Calculated properties

MAB phase AlMn2B2 by r²SCAN, quasi-harmonic to first order, at constant pressure, with the electrons' part, if any → CP (r²SCAN, T = 300 K) 95.5 J/(mol K)
Rh3NiNa2F12 (space group R-3m, No. 166) by r²SCAN+U → energy above the convex hull 120 meV per atom, N(EF) 0.24 per eV per atom, band-structure Sommerfeld coefficient γ_band 10.1 mJ/(mol K²), density 3.73 g/cc
V5Nb3 (space group Cmmm, No. 65) by r2SCAN → energy above the convex hull 86 meV per atom, E_coh 5.30 eV per atom, N(EF) 1.22 per eV per atom, band-structure Sommerfeld coefficient γ_band 23.04 mJ/(mol K²), density 7.31 g/cc
Ga2RuCoY (space group I-4m2, No. 119) by r2SCAN → energy above the convex hull 119 meV per atom, E_coh 4.56 eV per atom, N(EF) 0.38 per eV per atom, band-structure Sommerfeld coefficient γ_band 4.50 mJ/(mol K²), density 7.57 g/cc
BiPd2BaAs (space group P21/m, No. 11) by r2SCAN → energy above the convex hull 8 meV per atom, E_coh 3.85 eV per atom, N(EF) 0.50 per eV per atom, band-structure Sommerfeld coefficient γ_band 5.95 mJ/(mol K²), density 8.80 g/cc, formation energy with SOC -0.747 eV per atom
Ag2BeSnTe4 (space group I-42m) by r²SCAN+rVV10 → constant-volume heat capacity (Cv, 50 K) 93.6 J/(mol K), constant-volume heat capacity (Cv, 100 K) 145.6 J/(mol K), constant-volume heat capacity (Cv, 200 K) 178.4 J/(mol K), constant-volume heat capacity (Cv, 298 K) 188.8 J/(mol K), constant-volume heat capacity (Cv, 600 K) 196.8 J/(mol K), constant-volume heat capacity (Cv, 1000 K) 198.4 J/(mol K)
NbGe2 (space group I4/mmm, No. 139) by r2SCAN → entropy S at T = 298.15 K 94.08 J/(mol K)
NiAuSb(110) surface (space group F-43m, No. 216), t_film = 6.4 Å by PBEsol+DMFT → γ 5.043 mJ/(mol K²)
SrHfPt2Al (space group I-4m2) by r2SCAN → energy above the convex hull 68 meV per atom, E_coh 5.62 eV per atom, N(EF) 0.72 per eV per atom, band-structure Sommerfeld coefficient γ_band 8.50 mJ/(mol K²), density 10.53 g/cc, formation energy with SOC -0.990 eV per atom
Ga4RhFeSc2 (space group Amm2, No. 38) by r2SCAN → energy above the convex hull 93 meV per atom, E_coh 4.29 eV per atom, N(EF) 0.40 per eV per atom, band-structure Sommerfeld coefficient γ_band 7.60 mJ/(mol K²), density 6.72 g/cc
Al3IrZr2 (space group P63/mmc, No. 194) by r2SCAN → energy above the convex hull 11 meV per atom, E_coh 5.72 eV per atom, N(EF) 0.53 per eV per atom, band-structure Sommerfeld coefficient γ_band 7.44 mJ/(mol K²), density 7.40 g/cc, formation energy with SOC -0.838 eV per atom
CaPd4Zn2Al (space group R-3m) by r2SCAN → energy above the convex hull 62 meV per atom, E_coh 3.80 eV per atom, N(EF) 0.42 per eV per atom, band-structure Sommerfeld coefficient γ_band 7.92 mJ/(mol K²), density 7.85 g/cc
Al2CaSb2O7 (space group R32, No. 155) by r2SCAN → constant-volume heat capacity (Cv, 50 K) 43 J/(mol K), constant-volume heat capacity (Cv, 100 K) 100 J/(mol K), constant-volume heat capacity (Cv, 200 K) 174 J/(mol K), constant-volume heat capacity (Cv, 298 K) 220 J/(mol K), constant-volume heat capacity (Cv, 600 K) 272 J/(mol K), constant-volume heat capacity (Cv, 1000 K) 289 J/(mol K)
MoTaMg2O6 (space group R3, No. 146) by r²SCAN+U → phonon contribution to the entropy (T = 50 K) 7 J/(mol K), phonon contribution to the entropy (T = 100 K) 33 J/(mol K), phonon contribution to the entropy (T = 200 K) 104 J/(mol K), phonon contribution to the entropy (T = 298 K) 170 J/(mol K), phonon contribution to the entropy (T = 600 K) 319 J/(mol K), phonon contribution to the entropy (T = 1000 K) 440 J/(mol K)
Al2NiSc (space group Cmcm, No. 63) by PBEsol+DMFT → γ 4.456 mJ/(mol K²)
Hf4GeSe5 (space group C2/m, No. 12) by r2SCAN → energy above the convex hull 41 meV per atom, E_coh 5.51 eV per atom, N(EF) 0.30 per eV per atom, band-structure Sommerfeld coefficient γ_band 7.1 mJ/(mol K²), density 8.45 g/cc, formation energy with SOC -1.311 eV per atom
hexagonal Cu3P by r2SCAN → energy above the convex hull 50 meV per atom, E_coh 3.81 eV per atom, N(EF) 0.07 per eV per atom, band-structure Sommerfeld coefficient γ_band 0.72 mJ/(mol K²), density 7.49 g/cc [experiment: density = 7.15 g/cm³]
Zn4Pd4Sr3 (space group I-43m, No. 217) by r2SCAN → energy above the convex hull 49 meV per atom, E_coh 3.06 eV per atom, N(EF) 0.60 per eV per atom, band-structure Sommerfeld coefficient γ_band 15.5 mJ/(mol K²), density 6.52 g/cc
CoMnB3 (space group Cmcm, No. 63) by PBEsol, harmonic, at constant volume → vibrational heat capacity at 298 K from PBEsol harmonic phonon calculations 83.5 J/(mol K)
Ru2AlSc (space group Fm-3m, No. 225) by LDA → mean linear thermal expansivity at 300 K 8.677 ppm/°C, mean Gruneisen parameter ⟨γ⟩ (300 K) 1.857, Cp (300 K) 95.16 J/(mol K), entropy S at T = 298.15 K 115.92 J/(mol K)
SnRh2Ca8 (space group C2/m, No. 12) by r2SCAN → energy above the convex hull 71 meV per atom, E_coh 3.16 eV per atom, N(EF) 0.59 per eV per atom, band-structure Sommerfeld coefficient γ_band 15.3 mJ/(mol K²), density 3.25 g/cc, formation energy with SOC -0.358 eV per atom
Mn5Ge2 (space group Ibam, No. 72) by r2SCAN → phonon contribution to the entropy (T = 50 K) 19.6 J/(mol K), phonon contribution to the entropy (T = 100 K) 72.8 J/(mol K), phonon contribution to the entropy (T = 200 K) 166.6 J/(mol K), phonon contribution to the entropy (T = 298 K) 230.3 J/(mol K), phonon contribution to the entropy (T = 600 K) 348.6 J/(mol K), phonon contribution to the entropy (T = 1000 K) 436.8 J/(mol K)
non-crystalline Sn0.73In0.27O1.865 by r²SCAN+rVV10 (remark: a learned potential made the glass) → phonon entropy at 300 K 2.44 k_B per atom, zero-point vibrational energy 66.9 meV per atom
Ni5BaGe3 (space group Cmcm, No. 63) by a learned potential, harmonic, at constant volume, without any electrons' part, on a structure that the potential relaxed and DFT didn't → harmonic vibrational heat capacity at T = 298 K using a machine-learning force field (MLFF) 209.7 J/(mol K)